Ca2Zr3O8 (C2/m), V(O), Wyckoff position 4i (0.4, 0, 0.57)
functional: r²SCAN with HSE06 band edges
remark: further charges may be stable
no-phonon line energy for hole trapping by the defect in charge state +1: 3.48 eV
Franck–Condon shift for hole capture at charge +1: 1.19 eV
mean energy of the phonons coupled to hole capture by a centre of charge +1: 51 meV
lower-bound estimate of the Huang–Rhys parameter S for hole trapping in charge state +1: 23.4
classical NMP hole-capture barrier (initial charge state +1): 1.12 eV
vertical emission energy for radiative hole capture by the +1 state: 2.30 eV

yttrium oxyfluoride (YOF) (Pnma), Zr(Y)
functional: r²SCAN with HSE06 band edges
remark: further charges may be stable
no-phonon line energy for hole trapping by the defect in charge state 0: 5.32 eV
Franck–Condon shift for hole capture at charge 0: 1.25 eV
mean energy of the phonons coupled to hole capture by a centre of charge 0: 65 meV
lower-bound estimate of the Huang–Rhys parameter S for hole trapping in charge state 0: 19.2
classical NMP hole-capture barrier (initial charge state 0): 3.31 eV
vertical emission energy for radiative hole capture by the 0 state: 4.07 eV

GaAlTe3 (Cc), Si(Al)
functional: r²SCAN+rVV10 with HSE06 band edges
no-phonon line energy for hole trapping by the defect in charge state -1: 0.92 eV
Franck–Condon shift for hole capture at charge -1: 0.61 eV

CaAlTaO5 (C2/c), La(Ca)
functional: r²SCAN with HSE06 band edges
remark: further charges may be stable
no-phonon line energy for hole trapping by the defect in charge state 0: 4.80 eV
Franck–Condon shift for hole capture at charge 0: 0.99 eV
mean energy of the phonons coupled to hole capture by a centre of charge 0: 83 meV
classical NMP hole-capture barrier (initial charge state 0): 3.69 eV
vertical emission energy for radiative hole capture by the 0 state: 3.82 eV
luminescence band width at 300 K for capture of a hole by the defect with charge 0: 0.70 eV

Pr2MoB2O9 (P-1), F on O's site, site 2i at 0.36 0.06 0.38
functional: r²SCAN with HSE06 band edges
remark: further charges may be stable
no-phonon line energy for hole trapping by the defect in charge state 0: 3.32 eV
Franck–Condon shift for hole capture at charge 0: 1.05 eV
mean energy of the phonons coupled to hole capture by a centre of charge 0: 78 meV
lower-bound estimate of the Huang–Rhys parameter S for hole trapping in charge state 0: 13.5
classical NMP hole-capture barrier (initial charge state 0): 1.24 eV
vertical emission energy for radiative hole capture by the 0 state: 2.28 eV

SrSnS3 (Pnma), Sn(S), Wyckoff position 4c at (0.47, 0.25, 0.1)
functional: r²SCAN with HSE06 band edges
remark: further charges may be stable
no-phonon line energy for electron trapping by the defect in charge state +4: 0.88 eV
reorganization energy for electron capture by the q = +4 defect: 0.50 eV
average phonon energy for electron capture in charge state +4: 18 meV
lower bound on the HR factor for electron capture at charge +4: 26.8
classical barrier for nonradiative electron capture in the +4 charge state: 0.07 eV

NaPr(SeO4)2 (P-1), Na vacancy
functional: r²SCAN with HSE06 band edges
remark: further charges may be stable
no-phonon line energy for electron trapping by the defect in charge state 0: 4.30 eV
reorganization energy for electron capture by the q = 0 defect: 1.38 eV
average phonon energy for electron capture in charge state 0: 59 meV
lower bound on the HR factor for electron capture at charge 0: 23.3
classical barrier for nonradiative electron capture in the 0 charge state: 1.55 eV
Eem (radiative e⁻ capture, initial charge 0): 2.92 eV

Cs2NaErCl6 (Fm-3m), O(Cl)
functional: r²SCAN+rVV10 with HSE06 band edges
no-phonon line energy for electron trapping by the defect in charge state 0: 4.34 eV
reorganization energy for electron capture by the q = 0 defect: 1.47 eV
average phonon energy for electron capture in charge state 0: 32 meV
lower bound on the HR factor for electron capture at charge 0: 45.8
classical barrier for nonradiative electron capture in the 0 charge state: 1.39 eV
Eem (radiative e⁻ capture, initial charge 0): 2.86 eV

double perovskite Cs2NaScF6, V(F)
functional: r²SCAN with HSE06 band edges
no-phonon line energy for hole trapping by the defect in charge state 0: 6.81 eV
Franck–Condon shift for hole capture at charge 0: 1.39 eV
mean energy of the phonons coupled to hole capture by a centre of charge 0: 42 meV
lower-bound estimate of the Huang–Rhys parameter S for hole trapping in charge state 0: 32.8
vertical emission energy for radiative hole capture by the 0 state: 5.42 eV

cadmium telluromolybdate (CdMoTeO6) (P-421m), Cd(Te)
functional: r²SCAN+rVV10 with HSE06 band edges
no-phonon line energy for electron trapping by the defect in charge state 0: 2.27 eV
classical barrier for nonradiative electron capture in the 0 charge state: 0.00 eV

barium zinc fluoride (BaZnF4) (Cmc21), V(Zn)
functional: r²SCAN with HSE06 band edges
remark: further charges may be stable
no-phonon line energy for electron trapping by the defect in charge state -1: 4.85 eV
reorganization energy for electron capture by the q = -1 defect: 1.68 eV
average phonon energy for electron capture in charge state -1: 60 meV
lower bound on the HR factor for electron capture at charge -1: 28.1
classical barrier for nonradiative electron capture in the -1 charge state: 1.50 eV
Eem (radiative e⁻ capture, initial charge -1): 3.17 eV

B-type scandia (C2/m), Al(Sc), Wyckoff position 4i (0.47, 0, 0.18)
functional: r²SCAN with HSE06 band edges
no-phonon line energy for electron trapping by the defect in charge state +1: 4.56 eV
reorganization energy for electron capture by the q = +1 defect: 1.30 eV
average phonon energy for electron capture in charge state +1: 55 meV
lower bound on the HR factor for electron capture at charge +1: 23.9
classical barrier for nonradiative electron capture in the +1 charge state: 2.03 eV
Eem (radiative e⁻ capture, initial charge +1): 3.25 eV

BeSnAsP (I212121), Cr on Sn's site
functional: r²SCAN with HSE06 band edges
remark: further charges may be stable
no-phonon line energy for electron trapping by the defect in charge state 0: 0.70 eV
reorganization energy for electron capture by the q = 0 defect: 0.22 eV
average phonon energy for electron capture in charge state 0: 36 meV
lower bound on the HR factor for electron capture at charge 0: 6.0
classical barrier for nonradiative electron capture in the 0 charge state: 0.28 eV
Eem (radiative e⁻ capture, initial charge 0): 0.49 eV

LiPrO2 (P21/c), V(Li)
functional: r²SCAN with HSE06 band edges
remark: further charges may be stable
no-phonon line energy for electron trapping by the defect in charge state 0: 4.19 eV
reorganization energy for electron capture by the q = 0 defect: 1.04 eV
average phonon energy for electron capture in charge state 0: 44 meV
lower bound on the HR factor for electron capture at charge 0: 23.7
classical barrier for nonradiative electron capture in the 0 charge state: 2.39 eV
Eem (radiative e⁻ capture, initial charge 0): 3.15 eV

Ag3NSeO3 (R3c), C on O's site
functional: r²SCAN with HSE06 band edges
no-phonon line energy for hole trapping by the defect in charge state 0: 1.01 eV
Franck–Condon shift for hole capture at charge 0: 0.24 eV
mean energy of the phonons coupled to hole capture by a centre of charge 0: 49 meV
classical NMP hole-capture barrier (initial charge state 0): 0.61 eV
vertical emission energy for radiative hole capture by the 0 state: 0.77 eV
luminescence band width at 300 K for capture of a hole by the defect with charge 0: 0.30 eV

ZnAu2F8 (P21/c), O on F's site, site 4e at 0.07 0.1 0.19
functional: r²SCAN with HSE06 band edges
no-phonon line energy for hole trapping by the defect in charge state -1: 3.16 eV
Franck–Condon shift for hole capture at charge -1: 0.61 eV
mean energy of the phonons coupled to hole capture by a centre of charge -1: 48 meV
lower-bound estimate of the Huang–Rhys parameter S for hole trapping in charge state -1: 12.7
classical NMP hole-capture barrier (initial charge state -1): 2.67 eV
vertical emission energy for radiative hole capture by the -1 state: 2.55 eV